| Formula | Space group | Case | Theory | ER of the wire-grid polarizer (WGP) at 248 nm [dB] | Transmission of the wire grid at 248 nm [%] |
|---|---|---|---|---|---|
| barium osmium iridium boride (BaOsIrB<sub>2</sub>) | Cccm, no. 66 | - | Meep, on r2SCAN | 41.0 | 43 |
| 1T-platinum diselenide | - | - | Meep, on r2SCAN+D4 | 19.7 | 48 |
| lanthanum nickel hydride (LaNiH<sub>4</sub>) | Cmcm, no. 63 | - | Meep, on r2SCAN | 19.8 | 51 |
| barium yttrium iron oxide (Ba<sub>4</sub>Y<sub>2</sub>Fe<sub>2</sub>O<sub>11</sub>) | Pmc2<sub>1</sub>, no. 26 | gap: own, wavelength: 248, period: 100, width: 30, height: 150 | Meep, on r2SCAN+U | 7.9 | 66 |
| Ta<sub>4</sub>FeGa intermetallic | P4/mmm, no. 123 | - | Meep, on r2SCAN | 34.6 | 45 |